r²SCAN+D3(BJ) run on trigonal Pt₃Se₁₀SnZr (space group P3m1, trigonal), under 1.5 GPa finished: lowest optical phonon at the zone centre (negative if imaginary) = 20.66 cm⁻¹